First-principles data

Calculations on RbSc(CO₃)₂ (C2/c, no. 15) with G0W0@r2SCAN yield a theoretical excess of the least direct gap over the band gap by G0W0, before the exciton of 0.28 eV.

With G0W0@r2SCAN, we obtain for Ho₃ScO₆ (R3̄, no. 148) (remark: 4f levels left out) a theoretical excess of the least direct gap over the band gap by G0W0, before the exciton of 0.00 eV.

Calculations on Ca₃Al₂Ge₃O₁₂ garnet with G0W0@r2SCAN yield a theoretical excess of the least direct gap over the band gap by G0W0, before the exciton of 0.00 eV.